First-principles data

PtZn3 [Pmm2] by LDA -> V/N 13.6 Å3/atom
BTe [Fmm2] by HSE06+D3 -> theoretical band gap 1.97 eV
Sc5Mg4Rh [P4/mmm] by r²SCAN -> mean-field ordering temperature 117 K, Curie–Weiss temperature 107 K
ordered HfS1.6Se0.4 [C2/m], sheet, N = 2 layers by rVV10 -> surface electron affinity χ 5.21 eV